First-principles data

tetragonal AuLiZr₂ in P4/mmm | PET-MAD-S 1.6 (machine-learned potential) (remark: doubtful: it relaxed to a cell whose proportions differ from the given one's by over 8%; without LO-TO splitting) | ω_max(Γ) 418 cm^-1
monoclinic MnBSn in P2₁/m | PET-OMat-S (machine-learned potential) (remark: without LO-TO splitting) | ω_max(Γ) 762 cm^-1
rhombohedral In₅N₂PAs₂ in R3m, +2.4% biaxial strain in the (0001) plane, other dimensions held | r2SCAN (remark: without LO-TO splitting) | ω_max(Γ) 514 cm^-1
orthorhombic ZnSeO₄ (zinc selenate) in Cmcm | r2SCAN (remark: without LO-TO splitting) | ω_max(Γ) 926 cm^-1
monoclinic ScCuAgF₆ in C2/c | r2SCAN (remark: without LO-TO splitting) | ω_max(Γ) 543 cm^-1
trigonal GaIn₂TeSe₂ in P3m1, +1.6% uniaxial strain along [11-20], other dimensions held | PET-OMAD-S+D3(BJ) (machine-learned potential) (remark: without LO-TO splitting) | ω_max(Γ) 253 cm^-1
cubic Ag₃SbO₄ in P-43n, -2% uniaxial strain along [110] | r2SCAN (remark: without LO-TO splitting) | ω_max(Γ) 681 cm^-1
hexagonal GaZr₃C₂ in P6₃/mmc | r2SCAN (remark: without LO-TO splitting) | ω_max(Γ) 595 cm^-1
cubic TiBa₂GeO₆ in Fm-3m | rigid-ion Morse (force field) (remark: without LO-TO splitting) | ω_max(Γ) 785 cm^-1
orthorhombic Ti₂HfSb in Cmcm | PBEsol (remark: without LO-TO splitting) | ω_max(Γ) 292 cm^-1
tetragonal TiZrSi in I4/mmm, +2.4% biaxial strain in the (001) plane | r2SCAN (remark: without LO-TO splitting) | ω_max(Γ) 336 cm^-1
tetragonal Fr₂AsIBr₄ in I4mm, on the lattice of Fr2PIBr4 | PBEsol (remark: without LO-TO splitting) | ω_max(Γ) 229 cm^-1
hematophanite (Fe₃Pb₄O₈Cl) | r2SCAN+U (remark: has imaginary modes; without LO-TO splitting) | ω_max(Γ) 688 cm^-1
BaNi(PO4)2 in P-3 | r2SCAN+U (remark: without LO-TO splitting) | ω_max(Γ) 1091 cm^-1
monoclinic ordered Ge₀.₆₂₅Si₀.₃₇₅ in Cm, +2% biaxial strain in the (010) plane | HSE06 (remark: without LO-TO splitting) | ω_max(Γ) 406 cm^-1
tetragonal Al₄InN₂As₃ in I-4m2 | SevenNet-0 (machine-learned potential) (remark: doubtful: it relaxed to a cell whose proportions differ from the given one's by over 8%; without LO-TO splitting) | ω_max(Γ) 500 cm^-1
monoclinic Y₃VO₈H₃ in P2₁/m | r2SCAN+U (remark: without LO-TO splitting) | ω_max(Γ) 3758 cm^-1
Be4CdZn3Se8 in P3m1 | r2SCAN (remark: without LO-TO splitting) | ω_max(Γ) 552 cm^-1
hexagonal InPd₅ in P-6m2 | PET-MAD-S 1.6 (machine-learned potential) (remark: without LO-TO splitting) | ω_max(Γ) 222 cm^-1
cubic Pa₃LiO₈ in Pm-3m | HSE06 (remark: without LO-TO splitting) | ω_max(Γ) 698 cm^-1
hexagonal HfTe₂ (hafnium(IV) telluride) in P6₃mc, +2% biaxial strain in the (0001) plane | optB88-vdW (remark: without LO-TO splitting) | ω_max(Γ) 170 cm^-1
monoclinic AgF₂ (silver difluoride) in P2₁/c, +0.5% biaxial strain in the (001) plane | HSE06 (remark: without LO-TO splitting) | ω_max(Γ) 475 cm^-1
rhombohedral CdAg₂GeCl₆ in R3 | PBEsol (remark: without LO-TO splitting) | ω_max(Γ) 249 cm^-1
tetragonal Cr₅Si₃ in I4/mcm | r2SCAN (remark: without LO-TO splitting) | ω_max(Γ) 563 cm^-1